Compound  Symmetry  Case  Method  Remark  Zero-phonon line for electron capture in charge state 0 [eV]  Lattice relaxation energy for electron capture by the 0 charge state [eV]  Mean phonon energy Eph for capture of an electron by the 0 charge state [meV]  Lower bound on the electron–phonon coupling strength (Huang–Rhys S) for electron capture at defect charge 0  Classical barrier height Eb for radiationless electron capture at defect charge 0 [eV]  Peak emission energy Eem for electron capture at charge 0 (if radiative) [eV]
Sb2S3  C2/m  Mn on Sb's site, site 4i at 0.13 0 0.49  r2SCAN+rVV10 with HSE06 band edges  further charges may be stable  0.99  0.54  29  18.4  0.10  0.45